DFT results

Within r2SCAN, langasite-type STGS (remark: without LO-TO splitting) is found to have a maximum zone-center phonon frequency (no LO-TO splitting) of 999 1/cm.
Within Stillinger-Weber (force field), Hg3Se2Te2Zn (Pmm2, orthorhombic) (remark: without LO-TO splitting) is found to have a maximum zone-center phonon frequency (no LO-TO splitting) of 296 1/cm.
Within r2SCAN, BaS4Sr3 (Cmmm, orthorhombic) (remark: without LO-TO splitting) is found to have a maximum zone-center phonon frequency (no LO-TO splitting) of 254 1/cm.
Within CHGNet 0.3.0 (machine-learned potential), niccolite (nickel arsenide) (+0.75% biaxial strain in the (0001) plane) (remark: without LO-TO splitting) is found to have a maximum zone-center phonon frequency (no LO-TO splitting) of 199 1/cm.